Calculations on tetragonal Ca₃PbSe₄ (P4/mmm) with r2SCAN yield a unit-cell volume of 217.8 Å³, a number of formula units Z of 1 and a volume per atom of 27.23 Å³.
Calculations on tetragonal Nb₅Cu₂ (I4/mmm) with PBEsol yield a unit cell volume of 222.8 Å³ and a number of atoms in the cell of 14.
Calculations on triclinic RbCoSeCl₆ (P1) with r²SCAN+U+rVV10 yield a cell volume V (Z = 1) of 252.7 Å³ and a volume per atom of 28.08 Å³.
With r2SCAN, we obtain for rhombohedral silver chloride (R3m) a cell volume (hexagonal axes) of 1465 Å³ and a number of atoms in the cell of 60.